Ti<sub>7</sub>Rh<sub>4</sub>Ir<sub>2</sub>B<sub>8</sub> (titanium rhodium iridium boride) (Pm, No. 6) / r²SCAN / mean atomic volume: 11 Å^3/atom
In2Al4Sb3As3 (P3m1) / MACE-MPA-0 (machine-learned potential) / wavenumber of the lowest-lying optical phonon at the Brillouin zone centre (negative if imaginary): 26.11 cm^-1
Zn<sub>4</sub>Ta<sub>2</sub>O<sub>9</sub> (zinc tantalum oxide) (Pbcn, No. 60) / r²SCAN / m<sub>e</sub>*[010]: 0.51 m0 / effective electron mass in the a direction: 0.52 m0 / c-axis electron effective mass: 0.92 m0
intermetallic Mn<sub>3</sub>Co<sub>2</sub> (R-3m, No. 166) / r²SCAN / bulk modulus: 123 GPa
TiNb<sub>2</sub>Te<sub>4</sub> (titanium niobium telluride) (C2/m, No. 12) / r²SCAN / DOS at the Fermi level (SOC included): 0.48 per eV per atom
PbZrO<sub>3</sub> (lead zirconate) (Amm2, No. 38), electrons as charge carriers / r2SCAN + spin-orbit coupling / S (900 K, doping 1e+18 cm⁻³): -586 μV K⁻¹ / S (900 K, doping 1e+19 cm⁻³): -389 μV K⁻¹ / S (900 K, doping 1e+20 cm⁻³): -201 μV K⁻¹ / S (900 K, doping 1e+21 cm⁻³): -72 μV K⁻¹
Ni9ZnSn2 (P4/mmm) / SevenNet-0 (machine-learned potential) / E<sub>form</sub>: -0.2 eV/atom
SrCd3Ga (I4mm) / r²SCAN / wavenumber of the lowest-lying optical phonon at the Brillouin zone centre (negative if imaginary): 52.72 cm^-1
MoO (molybdenum monoxide) (P-3m1, No. 164) / r²SCAN / E<sub>form</sub>: -1.4 eV/atom
CuZn2 (Cmcm) / r²SCAN / density of states at the Fermi energy: 0.24 per eV per atom
intermetallic Y<sub>4</sub>TiCo<sub>5</sub> (P4/mmm, No. 123) / r²SCAN / free-carrier plasma energy without interband screening: 4.13 eV / minimum unscreened ħω_p over polarizations: 3.43 eV / lowest plasmon energy ħω_pl: 13.01 eV / solar absorptivity of the opaque material: 49 % / daylight transmittance of a 10 nm film: 22 % / hyperbolic bandwidth: 0.00 eV
SiI<sub>3</sub> (hexaiododisilane) (R-3, No. 148) / r2SCAN+rVV10 / mean Bader atomic volume of silicon: 12.2 Å³ / mean Bader atomic volume of iodine: 50.1 Å³
CrPS<sub>4</sub> (chromium thiophosphate) (C2/m, No. 12) / r2SCAN+rVV10 / M<sub>tot</sub> (monolayer): 3 μB per formula unit / vertical distance between the top and bottom atoms of a layer: 3.70 angstrom / interlayer d-spacing of the bulk: 6.15 angstrom / minimum interatomic separation between neighbouring layers: 3.60 angstrom
Na<sub>2</sub>CdPuS<sub>4</sub> (sodium cadmium plutonium sulfide) (P2/m, No. 10) / r²SCAN / theoretical lowest direct bandgap: 0.86 eV
SrPbHfGeO<sub>6</sub> (F-43m, No. 216) / r²SCAN / net magnetic moment μ: 0.0 Bohr magnetons per atom
NbVB<sub>3</sub> (niobium vanadium boride) (Cmcm, No. 63) / r²SCAN / worst-axis resistivity scaling figure of merit ρ<sub>0</sub> × λ: 13.5 ×10⁻¹⁶ Ω m²
BaPtO3 (Pbca) / r²SCAN / mean atomic volume: 15 Å^3/atom
ZrRhSi3 (Cmmm) / r²SCAN / number of 4d electrons per zirconium atom in filled states: 3.1 / zirconium 4d band centre (filled states only, Fermi level at zero): -2.39 eV / number of 4d electrons per rhodium atom in filled states: 8.4 / rhodium 4d band centre (filled states only, Fermi level at zero): -3.92 eV / number of 3p electrons per silicon atom in filled states: 2.8 / silicon 3p band centre (filled states only, Fermi level at zero): -4.15 eV
Ag4HgGe2S7 (Cc) / WC / E<sub>form</sub>: -0.3 eV/atom
intermetallic SrNi<sub>4</sub>Zn<sub>8</sub> (I4/mmm, No. 139) / r²SCAN / C<sub>abs</sub>/V of a small sphere in water (400–700 nm): 16 μm²/μm³ / C<sub>abs</sub>/V of a small sphere in water (700–1350 nm): 5.5 μm²/μm³
CsK<sub>2</sub>PbCl<sub>5</sub> (cesium potassium lead chloride) (Immm, No. 71) / HSE06 / theoretical band gap: 4.0 eV
C14H8Mn2MoN12 (P-1) / r2SCAN+rVV10 / Pugh's ratio B/G: 1.88 / longitudinal sound velocity v<sub>L</sub>: 4.31 km/s / speed of sound (transverse waves): 2.41 km/s / Debye-averaged speed of sound: 2.68 km/s / Debye characteristic temperature: 340 K / κ<sub>min</sub>: 0.92 W/m-K
intermetallic LaAuGa (011) (Imm2, No. 44), LaGa-terminated, with Au beneath / r²SCAN / work function: 3.0 eV
Sc2Sn (I4/mmm) / HSE06 / wavenumber of the lowest-lying optical phonon at the Brillouin zone centre (negative if imaginary): 137.0 cm^-1
intermetallic La<sub>4</sub>RuSn<sub>2</sub> (C2/m, No. 12) / r²SCAN / imaginary part of the interband dielectric function at 3 eV: 15 / imaginary part of the interband dielectric function at 5 eV: 8.3
α-quartz silica (P3<sub>2</sub>21, No. 154), C<sub>Si</sub> / HSE06 (remark: some electrons of C_Si(-2) may be the host's own; the host may rearrange around C_Si(-2)) / metastable charge-state transition level (1-/2-) referenced to the VBM: 7.36 eV / metastable charge-state transition level (1-/2-) under the CBM: 0.42 eV
BiCu3S4 (I-42m), (102) surface, ending in S over BiCu3S2 / r²SCAN / Δz of surface S (positive away from the slab center): -0.21 angstrom
intermetallic CaZnPb (P6<sub>3</sub>/mmc, No. 194) / r²SCAN / imaginary part of the interband dielectric function at 3 eV: 15 / imaginary part of the interband dielectric function at 5 eV: 5.7
Mn<sub>2</sub>In<sub>2</sub>O<sub>7</sub> (manganese indium oxide) (Fd-3m, No. 227) / the RPA on formation and cohesion (on r2SCAN's orbitals) / E<sub>coh</sub> (RPA): 4.32 eV/atom
Sn<sub>3</sub>IrS<sub>8</sub> (tin iridium sulfide) (C2/m, No. 12) / r2SCAN+rVV10 / average interband contribution to Im(ε) in the 800–2500 nm range: 4.1
HfZr<sub>4</sub>C<sub>5</sub> (hafnium zirconium carbide) (C2/m, No. 12) / vdW-DF2 / N(E) within ~0.4 eV of E<sub>F</sub>: 0.154 states/eV per atom
intermetallic SrIrPdAl<sub>2</sub> (P4/nmm, No. 129) / r²SCAN (remark: metallic, and in good metals electrons carry most of the heat) / Pugh's ratio B/G: 3.99 / longitudinal sound velocity v<sub>L</sub>: 4.30 km/s / speed of sound (transverse waves): 1.86 km/s / Debye-averaged speed of sound: 2.10 km/s / Debye characteristic temperature: 233 K / κ<sub>min</sub>: 0.62 W/m-K